Simulation summary

Within r2SCAN, TiNi9Ga2 (P4/mmm, tetragonal) is found to have an elastic constant C11 of 290 GPa, an elastic constant C12 of 164 GPa, an elastic constant C13 of 169 GPa, an elastic constant C33 of 282 GPa, an elastic constant C44 of 134 GPa and an elastic constant C66 of 130 GPa.
Y8P3Te4S (R-3m, rhombohedral) was studied in r2SCAN+rVV10, where its elastic constant C11 equals 144 GPa, its elastic constant C12 equals 37.1 GPa, its elastic constant C13 equals 53.9 GPa, its elastic constant C33 equals 132 GPa, its elastic constant C44 equals 64.8 GPa and its elastic constant C14 equals -22.4 GPa.
Ni2FeSbO6 (R3, rhombohedral) was studied in r2SCAN+U, where its elastic constant C15 equals 3.7 GPa.
C8H10O5 (P2_1, monoclinic) was studied in r2SCAN+rVV10, where its elastic constant C44 equals 8.8 GPa, its elastic constant C55 equals 9.5 GPa, its elastic constant C66 equals 6.7 GPa, its elastic constant C15 equals -3.4 GPa, its elastic constant C25 equals -0.2 GPa and its elastic constant C35 equals 1.2 GPa.
Y2Rh5P2 (P4/mmm) was studied in r2SCAN, where its elastic constant C11 equals 266 GPa, its elastic constant C12 equals 109 GPa, its elastic constant C13 equals 111 GPa, its elastic constant C33 equals 234 GPa, its elastic constant C44 equals 95.9 GPa and its elastic constant C66 equals 93.0 GPa.
Ba2Mg2B2TeO10 (Cmce, orthorhombic) was studied in r2SCAN, where its elastic constant C11 equals 159 GPa, its elastic constant C12 equals 50.8 GPa, its elastic constant C13 equals 60.7 GPa, its elastic constant C22 equals 231 GPa, its elastic constant C23 equals 95.5 GPa and its elastic constant C33 equals 228 GPa.
Within r2SCAN, Sc2HfZn3 (P-3m1, trigonal) is found to have an elastic constant C11 of 187 GPa, an elastic constant C12 of 60.4 GPa, an elastic constant C13 of 38.8 GPa, an elastic constant C33 of 207 GPa, an elastic constant C44 of 44.2 GPa and an elastic constant C14 of 26.2 GPa.
Ag2TeSe2S (Cc, monoclinic) was studied in r2SCAN+rVV10, where its elastic constant C11 equals 43.9 GPa, its elastic constant C12 equals 25.9 GPa, its elastic constant C13 equals 5.6 GPa, its elastic constant C22 equals 63.9 GPa, its elastic constant C23 equals 20.1 GPa and its elastic constant C33 equals 24.3 GPa.
Within r2SCAN, Zr2RuPdBi2 (I-42d, tetragonal) is found to have an elastic constant C11 of 195 GPa, an elastic constant C12 of 90.3 GPa, an elastic constant C13 of 90.7 GPa, an elastic constant C33 of 200 GPa, an elastic constant C44 of 52.4 GPa and an elastic constant C66 of 49.5 GPa.
Na3Pt4Ge4 (I-43m, cubic) was studied in r2SCAN, where its elastic constant C11 equals 133 GPa, its elastic constant C12 equals 78.7 GPa and its elastic constant C44 equals 31.8 GPa.
La2Co2O3Se2 (I4/mmm, tetragonal) was studied in r2SCAN, where its elastic constant C11 equals 190 GPa, its elastic constant C12 equals 85.6 GPa, its elastic constant C13 equals 57.7 GPa, its elastic constant C33 equals 92.4 GPa, its elastic constant C44 equals 39.5 GPa and its elastic constant C66 equals 63.7 GPa.
Within r2SCAN, La2Pd3InGa4 (P-4m2, tetragonal) is found to have an elastic constant C11 of 146 GPa, an elastic constant C12 of 56.7 GPa, an elastic constant C13 of 85.2 GPa, an elastic constant C33 of 139 GPa, an elastic constant C44 of 41.0 GPa and an elastic constant C66 of 15.1 GPa.